Simulation summary

When MgAl₂Si₂ (No. 164) is calculated with DFT (r2SCAN), the ω_p (E ∥ a) is 1.8 eV and the ω_p (E ∥ c) is 2.0 eV.

We ran DFT-PBEsol on Fe₄Ge (No. 87) and found that its ħω_p (majority spin) is 3.6 eV, its N(E_F) for majority spin is 0.42 per eV per atom, its majority-spin electron–phonon coupling constant λ is 0.24, its λ_tr (majority spin) is 0.24, its minority-spin plasma energy is 1.6 eV and its N(E_F) for minority spin is 0.23 per eV per atom.

When A15 Ta₃Sn is calculated with DFT (r2SCAN), the plasma energy ħω_p is 3.9 eV, the r.m.s. band velocity at the Fermi level is 0.26 ×10⁶ m/s, the total DOS at the Fermi level (both spins) is 1.66 per eV per atom, the λ is 2.05, the transport electron-phonon coupling constant is 2.33 and the phonon energy at which the cumulative transport electron-phonon coupling reaches half its total is 10 meV.

When Ca₅YZn₆ (No. 65) is calculated with DFT (r2SCAN), the ω_p (E ∥ a) is 5.0 eV, the b-axis plasma energy is 4.8 eV and the ω_p (E ∥ c) is 4.4 eV.

We ran PBEsol + SOC on Ca₂Pt₃Si (No. 166) and found that its ω_p (E ∥ a) is 3.4 eV and its ω_p (E ∥ c) is 5.6 eV.

When ZrNi₂Si₂ (No. 139) is calculated with DFT (r2SCAN), the plasma energy ħω_p is 5.4 eV, the r.m.s. band velocity at the Fermi level is 0.54 ×10⁶ m/s, the ω_log is 22 meV, the ħω̄_2 is 26 meV, the EPC constant λ × second moment of the phonon energy ⟨ω²⟩ is 210 meV² and the phonon energy ħω where cumulative λ(ω) reaches λ/2 is 19 meV.

We ran DFT (r2SCAN) on Pd₅TlP (No. 123) and found that its plasma energy ħω_p is 3.3 eV, its r.m.s. band velocity at the Fermi level is 0.68 ×10⁶ m/s, its total DOS at the Fermi level (both spins) is 0.14 per eV per atom, its λ is 0.13, its transport electron-phonon coupling constant is 0.13 and its phonon energy at which the cumulative transport electron-phonon coupling reaches half its total is 12 meV.

We ran DFT (r2SCAN) on Ca₃Ir₄Ge₄ (No. 217) and found that its plasma energy ħω_p is 2.1 eV, its r.m.s. band velocity at the Fermi level is 0.21 ×10⁶ m/s, its total DOS at the Fermi level (both spins) is 0.75 per eV per atom, its λ is 0.79, its transport electron-phonon coupling constant is 0.84 and its phonon energy at which the cumulative transport electron-phonon coupling reaches half its total is 14 meV.